tetragonal Cs2TiWN4 [I-4]
functional: r2SCAN+SOC
unit cell volume (16 atoms): 323.6 Å³
volume per atom: 20.23 Å³

orthorhombic CsCN [Pmmn]
functional: PBEsol
unit cell volume (6 atoms): 181.5 Å³
volume per atom: 30.24 Å³

tetragonal AgAlSiS4 [I-4]
functional: r2SCAN
unit cell volume (14 atoms): 309.7 Å³

CsCl-type CsAu
functional: PBE
unit cell volume (Z = 1): 83.55 Å³

NaCl-type BaO
functional: PBEsol
unit cell volume (Z = 4): 167.5 Å³

SiTe2 [I4/mcm]
functional: PET-OMat-S+D3(BJ) (machine-learned potential)
unit cell volume (12 atoms): 410.2 Å³

monoclinic Ge3Si5C4 [Pm]
functional: r2SCAN
unit cell volume: 163.3 Å³
number of formula units Z: 1

orthorhombic CuMgGeO4 [Imma]
functional: r2SCAN
unit cell volume: 291.5 Å³
number of formula units Z: 4

monoclinic CsRb2InBr4 [P2/m]
functional: LDA
unit cell volume: 295.2 Å³
number of atoms in the cell: 8
volume per atom: 36.91 Å³

cubic ScPdCu4 [F-43m]
functional: PET-OMat-S (machine-learned potential)
unit cell volume: 330.8 Å³
number of atoms in the cell: 24

Cu3FeS4 [P3m1]
functional: PBE
unit cell volume (8 atoms): 138.6 Å³

hexagonal SrPtSb [P6_3/mmc]
functional: r2SCAN+rVV10
unit cell volume: 160.4 Å³
number of atoms in the cell: 6

SnMo6S8 Chevrel phase
functional: r2SCAN
unit cell volume (hexagonal axes, 45 atoms): 849.2 Å³

orthorhombic NiAu4Cu3 [Pmmm]
functional: PBEsol
unit cell volume (8 atoms): 112.5 Å³

Sc6CoZn3 [P21/m]
functional: r2SCAN
unit cell volume (20 atoms): 380.8 Å³

NiCu4Au3 [I4/mmm]
functional: r2SCAN
unit cell volume (16 atoms): 218.4 Å³
volume per atom: 13.65 Å³

triclinic CaSeO2 [P-1]
functional: optB86b-vdW
unit cell volume (Z = 3): 191.3 Å³

MgO [P42/mnm]
functional: PET-MAD-S 1.6 (machine-learned potential)
unit cell volume: 98.92 Å³
number of formula units Z: 4

trigonal MgB2F8 [P-3m1]
functional: SevenNet-0+D3(BJ) (machine-learned potential)
unit cell volume (Z = 1): 128.8 Å³

rhombohedral PbSnTe2 [R-3m]
functional: PET-OMAD-S (machine-learned potential)
unit cell volume (hexagonal axes): 386.4 Å³
number of atoms in the cell: 12

monoclinic CaPt(CN)2 [C2/m]
functional: PBEsol
unit cell volume: 403.2 Å³
number of formula units Z: 4

monoclinic AcCuMgS3 [P2_1/m]
functional: HSEsol
unit cell volume (12 atoms): 247.9 Å³

beta-W
functional: spline MEAM (force field)
unit cell volume (8 atoms): 127.0 Å³

orthorhombic PAsO4 [Pnma]
functional: MACE-MPA-0+D3(BJ) (machine-learned potential)
unit cell volume: 310.7 Å³
number of atoms in the cell: 24